{"compound": "Fe2O3 (ferric oxide)", "space_group": "C2/m", "method": "HSE", "calculated smallest direct gap [eV]": 3.21, "ρ [g/cm^3]": 4.81, "observed": "Fe2O3 (corundum, R-3c): smallest direct gap = 2.58 eV (photoelectrochemical spectral response); Fe2O3 (hexagonal, R-3c): density = 5.25 g/cm³ (298 K)"}